First-principles data

compound & method & bimolecular radiative recombination coefficient B [10⁻¹⁰ cm³/s] \\
\hline
GaInSb2 at −1.7% strain & golden rule on k·p from HSE with spin-orbit coupling, exact exchange interpolated by composition & 1.47 \\